Computed values

| formula | symmetry | case | method | ΔE_ads(H2O) at the HSE06 level [eV] | ΔE_ads(NH3) at the HSE06 level [eV] | HSE06-calculated ΔΔE_ads(H2O − NH3) [eV] |
|---|---|---|---|---|---|---|
| zircon-type LuVO4 | I41/amd | (100) surface | the study of adsorption in HSE06 (starting from r2SCAN's structures) | -0.77 | -0.91 | 0.14 |